compound & space group & method & remark & energy of the lowest plasmon for the best-conducting or the mean polarisation [eV] \\
\hline
La3IrSn & Pnma & r2SCAN, for the best-conducting or the mean polarisation & above a zero of ε1 at 0.17 eV that is too damped to count & 12.14 \\
Pt2MnSi & Pmmm & r2SCAN, for the best-conducting or the mean polarisation & above a zero of ε1 at 4.69 eV that is too damped to count & 18.75 \\